{"formula": "YTh₂SiN₅", "sg": "Ccce", "xc": "r²SCAN", "calculated smallest direct gap [eV]": 1.99}
{"formula": "NaClO₄", "sg": "I4̄", "xc": "GGA-PBE", "mass density [g/cm³]": 1.75, "energy above the convex hull of competing phases [meV atom⁻¹]": 84, "energy of cohesion [eV per atom]": 3.03, "lab value": "NaClO4 (Cmcm): cohesive energy 2.818 eV per atom; NaClO4 (orthorhombic, Cmcm): density 2.499 g/cm³ (293 K)"}
{"formula": "MnHfO₃", "sg": "R3c", "xc": "r²SCAN", "mass density [g/cm³]": 7.82, "energy above the convex hull of competing phases [meV atom⁻¹]": 29, "energy of cohesion [eV per atom]": 6.64}
{"formula": "U₂TaC₃", "sg": "P3̄m1", "xc": "GGA-PBE", "net magnetization [Bohr magnetons per atom]": 0.00}